Y2Co5P2 (space group P4/mmm) was studied in HSE06 (remark: doubtful: it relaxed to a cell whose proportions differ from the given one's by over 8%), where its computed band gap equals 0.00 eV.